DFT results

Within r2SCAN, Ba2Sr2Ga3 (C2/m) is found to have an absorption of a small sphere in water (400 to 700 nm) of 32 μm²/μm³ and an absorption of a small sphere in water (700 to 1350 nm) of 6.7 μm²/μm³. Within r2SCAN, CaAlSn (P6₃/mmc) is found to have an absorption of a small sphere in water (400 to 700 nm) of 9.1 μm²/μm³ and an absorption of a small sphere in water (700 to 1350 nm) of 1.6 μm²/μm³. Within r2SCAN, Sr₃Zn₂In (Cmmm) is found to have an absorption of a small sphere in water (400 to 700 nm) of 34 μm²/μm³ and an absorption of a small sphere in water (700 to 1350 nm) of 7.3 μm²/μm³. Within r2SCAN+rVV10, SbAs₃ (R3̄m) is found to have an absorption of a small sphere in water (400 to 700 nm) of 10 μm²/μm³ and an absorption of a small sphere in water (700 to 1350 nm) of 3.9 μm²/μm³. LiBa3Os2O9 (P63/mmc) was studied in r2SCAN, where its absorption of a small sphere in water (400 to 700 nm) equals 9.1 μm²/μm³ and its absorption of a small sphere in water (700 to 1350 nm) equals 3.6 μm²/μm³. Within r2SCAN+rVV10, BaYbCdSbP (Cmc21) is found to have an absorption of a small sphere in water (400 to 700 nm) of 7.0 μm²/μm³ and an absorption of a small sphere in water (700 to 1350 nm) of 2.4 μm²/μm³. Within r2SCAN, Ca₅PdPt₄ (P4/mmm) is found to have an absorption of a small sphere in water (400 to 700 nm) of 31 μm²/μm³ and an absorption of a small sphere in water (700 to 1350 nm) of 3.1 μm²/μm³. Sc₄SbTe₄ (C2/m) was studied in r2SCAN+rVV10, where its absorption of a small sphere in water (400 to 700 nm) equals 12 μm²/μm³ and its absorption of a small sphere in water (700 to 1350 nm) equals 3.8 μm²/μm³. La₃Ag₆In₅ (Immm) was studied in r2SCAN, where its absorption of a small sphere in water (400 to 700 nm) equals 21 μm²/μm³ and its absorption of a small sphere in water (700 to 1350 nm) equals 5.7 μm²/μm³. HfTiSi₂As₂ (P4mm) was studied in r2SCAN, where its absorption of a small sphere in water (400 to 700 nm) equals 9.0 μm²/μm³ and its absorption of a small sphere in water (700 to 1350 nm) equals 6.3 μm²/μm³. La₂RuRh₃ (P6₃/mmc) was studied in r2SCAN, where its absorption of a small sphere in water (400 to 700 nm) equals 9.8 μm²/μm³ and its absorption of a small sphere in water (700 to 1350 nm) equals 3.3 μm²/μm³. Within r2SCAN, ZrNb₅Mo₆ (Immm) is found to have an absorption of a small sphere in water (400 to 700 nm) of 12 μm²/μm³ and an absorption of a small sphere in water (700 to 1350 nm) of 3.8 μm²/μm³. Within r2SCAN, HfZrTi (P6̄m2) is found to have an absorption of a small sphere in water (400 to 700 nm) of 12 μm²/μm³ and an absorption of a small sphere in water (700 to 1350 nm) of 4.3 μm²/μm³. SrLa2Ag2 (P4/mbm) was studied in r2SCAN, where its absorption of a small sphere in water (400 to 700 nm) equals 32 μm²/μm³ and its absorption of a small sphere in water (700 to 1350 nm) equals 6.4 μm²/μm³. Tm₆Cu₁₆Al₇ (Fm3̄m) was studied in r2SCAN, where its absorption of a small sphere in water (400 to 700 nm) equals 22 μm²/μm³ and its absorption of a small sphere in water (700 to 1350 nm) equals 4.0 μm²/μm³. Within r2SCAN, SrNi3 (R-3m) is found to have an absorption of a small sphere in water (400 to 700 nm) of 18 μm²/μm³ and an absorption of a small sphere in water (700 to 1350 nm) of 4.6 μm²/μm³. Within r2SCAN, Y₃Ag₄Ge₄ (Immm) is found to have an absorption of a small sphere in water (400 to 700 nm) of 11 μm²/μm³ and an absorption of a small sphere in water (700 to 1350 nm) of 5.6 μm²/μm³. Mo₂FeCo₃ (P6₃/mmc) was studied in r2SCAN, where its absorption of a small sphere in water (400 to 700 nm) equals 8.9 μm²/μm³ and its absorption of a small sphere in water (700 to 1350 nm) equals 3.2 μm²/μm³. Y4CoB14 (P4/mnc) was studied in r2SCAN, where its absorption of a small sphere in water (400 to 700 nm) equals 18 μm²/μm³ and its absorption of a small sphere in water (700 to 1350 nm) equals 7.0 μm²/μm³. NbW₅Mo₄ (P4/mmm) was studied in r2SCAN, where its absorption of a small sphere in water (400 to 700 nm) equals 10 μm²/μm³ and its absorption of a small sphere in water (700 to 1350 nm) equals 4.4 μm²/μm³. Within r2SCAN, Mn₂RuIr (P4/mmm) is found to have an absorption of a small sphere in water (400 to 700 nm) of 6.8 μm²/μm³ and an absorption of a small sphere in water (700 to 1350 nm) of 3.3 μm²/μm³. Ni₄Rh (I4/mmm) was studied in r2SCAN, where its absorption of a small sphere in water (400 to 700 nm) equals 11 μm²/μm³ and its absorption of a small sphere in water (700 to 1350 nm) equals 2.8 μm²/μm³. Within r2SCAN, Rh6Ir2Zn (C2/m) is found to have an absorption of a small sphere in water (400 to 700 nm) of 7.6 μm²/μm³ and an absorption of a small sphere in water (700 to 1350 nm) of 1.6 μm²/μm³. YPdGe₃ (P2/m) was studied in r2SCAN, where its absorption of a small sphere in water (400 to 700 nm) equals 14 μm²/μm³ and its absorption of a small sphere in water (700 to 1350 nm) equals 5.0 μm²/μm³. ScNb2C2 (C2/c) was studied in r2SCAN, where its absorption of a small sphere in water (400 to 700 nm) equals 17 μm²/μm³ and its absorption of a small sphere in water (700 to 1350 nm) equals 5.9 μm²/μm³. Within r2SCAN, SrAg₁₀In₂ (Fmmm) is found to have an absorption of a small sphere in water (400 to 700 nm) of 22 μm²/μm³ and an absorption of a small sphere in water (700 to 1350 nm) of 2.3 μm²/μm³. Within r2SCAN, MgAg3Al2 (P63/mmc) is found to have an absorption of a small sphere in water (400 to 700 nm) of 10 μm²/μm³ and an absorption of a small sphere in water (700 to 1350 nm) of 3.4 μm²/μm³. Within r2SCAN, CaY₂ (I4/mmm) is found to have an absorption of a small sphere in water (400 to 700 nm) of 30 μm²/μm³ and an absorption of a small sphere in water (700 to 1350 nm) of 5.7 μm²/μm³. lautite (CuAsS) was studied in r2SCAN, where its absorption of a small sphere in water (400 to 700 nm) equals 8.5 μm²/μm³ and its absorption of a small sphere in water (700 to 1350 nm) equals 3.2 μm²/μm³. Within r2SCAN, Mg₂Ag₈In (Imm2) is found to have an absorption of a small sphere in water (400 to 700 nm) of 24 μm²/μm³ and an absorption of a small sphere in water (700 to 1350 nm) of 1.6 μm²/μm³. Within r2SCAN, ZrPt2Zn2 (I4/mmm) is found to have an absorption of a small sphere in water (400 to 700 nm) of 18 μm²/μm³ and an absorption of a small sphere in water (700 to 1350 nm) of 5.8 μm²/μm³. Ni2TiAl (Fm-3m) was studied in r2SCAN, where its absorption of a small sphere in water (400 to 700 nm) equals 10 μm²/μm³ and its absorption of a small sphere in water (700 to 1350 nm) equals 7.9 μm²/μm³.